{"compound": "GeZnSSe", "space_group": "P-6m2, no. 187", "method": "rev-vdW-DF2", "unit cell volume [Å³]": 212.4, "number of atoms in the cell": 8}
{"compound": "CdHgTe₂", "space_group": "R3m, no. 160", "method": "PET-OMAD-S (machine-learned potential)", "unit cell volume (hexagonal axes) [Å³]": 826.8, "number of formula units Z": 6, "volume per atom [Å³]": 34.45}
{"compound": "Y₂MnIr₄Si₃", "space_group": "P-4m2, no. 115", "method": "r2SCAN meta-GGA", "unit cell volume [Å³]": 167.7, "number of atoms in the cell": 10, "volume per atom [Å³]": 16.77}
{"compound": "TmAu₃", "space_group": "Pmmn, no. 59", "method": "HSEsol", "unit cell volume [Å³]": 148.7, "number of atoms in the cell": 8}
{"compound": "K₂CuAgHf₂O₆", "space_group": "Amm2, no. 38", "method": "r2SCAN meta-GGA", "unit cell volume [Å³]": 386.1, "number of atoms in the cell": 24}
{"compound": "Ni₂B", "space_group": "I4/mcm, no. 140", "method": "r2SCAN meta-GGA", "unit cell volume (Z = 4) [Å³]": 102.3}
{"compound": "Yb₂ReOs₃", "space_group": "P6₃/mmc, no. 194", "method": "DFT (PBEsol)", "unit cell volume (Z = 2) [Å³]": 207.0, "volume per atom [Å³]": 17.25}
{"compound": "NaNbN₂", "space_group": "R-3m, no. 166", "method": "r2SCAN meta-GGA", "unit cell volume (hexagonal axes) [Å³]": 142.9, "number of atoms in the cell": 12, "volume per atom [Å³]": 11.91}
{"compound": "Sc₂ZrIn", "space_group": "I4/mmm, no. 139", "method": "DFT (PBEsol)", "unit cell volume (8 atoms) [Å³]": 174.4, "volume per atom [Å³]": 21.80}
{"compound": "AlBP₂", "space_group": "P-6m2, no. 187", "method": "rVV10", "unit cell volume [Å³]": 87.09, "number of formula units Z": 1, "volume per atom [Å³]": 21.77}
{"compound": "TaGe₂", "space_group": "I4/mmm, no. 139", "method": "HISS+SOC", "unit cell volume [Å³]": 94.81, "number of formula units Z": 2}
{"compound": "palmierite-type Ba₃Nb₂O₈", "method": "DFT (PBE)", "unit cell volume (hexagonal axes, Z = 3) [Å³]": 698.9, "volume per atom [Å³]": 17.92}
{"compound": "LiLuPdSi", "space_group": "F-43m, no. 216", "method": "DFT (PBEsol)", "unit cell volume (Z = 4) [Å³]": 248.6}
{"compound": "Li₇Zn", "space_group": "Fm-3m, no. 225", "method": "DFT (PBEsol)", "unit cell volume (32 atoms) [Å³]": 563.9, "volume per atom [Å³]": 17.62}
{"compound": "Cs₄NiO₄", "space_group": "C2/m, no. 12", "method": "DFT (PBEsol)", "unit cell volume [Å³]": 404.7, "number of atoms in the cell": 18}
{"compound": "Ag₂Be₃Te₄", "space_group": "P-4m2, no. 115", "method": "r2SCAN meta-GGA", "unit cell volume [Å³]": 209.2, "number of formula units Z": 1, "volume per atom [Å³]": 23.24}